Task: estimate the r2SCAN result for NbRh5Zn4 in P4/mmm, #123.
Answer: small-sphere absorption in water over the 400–700 nm range 14 μm²/μm³ and small-sphere absorption in water over the 700–1350 nm range 5.9 μm²/μm³

Q: What does r2SCAN give for CaZn9In2 in R-3m, #166?
A: The reflectance at 450 nm is 81 %, the reflectance at 550 nm is 79 %, the reflectance at 633 nm is 77 % and the reflectance at 650 nm is 77 %.

Task: estimate the r²SCAN + SOC result for Y2MnPt9 in P4/mmm, #123.
Answer: net spin magnetization 0.28 T

Q: What does r²SCAN + SOC give for TiVMnN in I4mm, #107?
A: The anisotropy constant K is -0.75 MJ/m³, the magnetocrystalline anisotropy (MCA) is -0.11 meV per magnetic atom and the net spin magnetization is 0.17 T.

Task: estimate the r²SCAN+rVV10 result for Y2SnI2 in P-3m1.
Answer: zz component of the Y electric-field-gradient tensor in its principal axis system 0.44 ×10²¹ V/m², asymmetry parameter of the electric field gradient at Y 0.00, zz component of the Sn electric-field-gradient tensor in its principal axis system -0.28 ×10²¹ V/m², asymmetry parameter of the electric field gradient at Sn 0.00, zz component of the I electric-field-gradient tensor in its principal axis system -2.32 ×10²¹ V/m² and asymmetry parameter of the electric field gradient at I 0.00

Task: estimate the HSE06 result for Rb3Pu2ZrSe6 in C2/m, #12.
Answer: theoretical E_g 0.13 eV

Task: estimate the HSE06 result for ZnAl in R-3m.
Answer: volume 15.8 Å^3/atom

Q: What does r2SCAN give for Mg3ZrAg2 in P4/mmm, #123?
A: The magnetization M is 0.00 μB/atom.